tetragonal InKSe2 (space group P-4m2) by WC → cell volume (Z = 1) 136.7 Å³
Pd (space group Fm-3m) by LDA → unit cell volume 56.60 Å³, number of atoms in the cell 4
β′-AuZn by r²SCAN+rVV10 → volume of the unit cell 30.73 Å³, number of formula units Z 1
tetragonal MoV (space group P4/nmm) by MACE-MPA-0 (machine-learned potential) → conventional cell volume 58.77 Å³, number of formula units Z 2
triclinic AgCuGeHgTe4 (space group P1) by PBEsol → cell volume V 712.5 Å³, number of formula units Z 3, volume per atom 29.69 Å³
tetragonal PbSnTe2 (space group P4/mmm) by MACE-MPA-0 (machine-learned potential) → conventional cell volume 136.5 Å³, number of formula units Z 1
CuAu-ordered In0.5Ga0.5Sb by AM05 → unit-cell volume 129.1 Å³, number of atoms in the cell 4, volume per atom 32.26 Å³
Sm2AlGe3 (space group Pnma) by r²SCAN → volume of the unit cell (Z = 4) 529.0 Å³
tetragonal Mg2PRb2Sb (space group P4mm) by TPSS → cell volume V 186.7 Å³, number of formula units Z 1, volume per atom 31.11 Å³
monoclinic ClCsO3 (space group P21/m) by MACE-MPA-0 (machine-learned potential) → volume of the unit cell 240.1 Å³, number of formula units Z 2, volume per atom 24.01 Å³
cubic HgIn3LiSb4 (space group P-43m) by r²SCAN+rVV10 → unit cell volume 283.0 Å³, number of formula units Z 1
tetragonal Cl2F2K2Pb (space group I4/mmm) by r²SCAN+rVV10 → cell volume 362.0 Å³, number of formula units Z 2, volume per atom 25.86 Å³
hexagonal KNaRbSb (space group P63mc) by PBEsol → volume of the conventional unit cell (Z = 2) 307.1 Å³
tetragonal Co3Mn4Ni (space group I4/mmm) by r²SCAN → unit-cell volume 187.5 Å³, number of formula units Z 2, volume per atom 11.72 Å³
alpha-tantalum by LDA → unit cell volume (2 atoms) 34.36 Å³
triclinic AsBiO5Pb (space group P-1) by HSE06 → unit-cell volume 269.1 Å³, number of formula units Z 2, volume per atom 16.82 Å³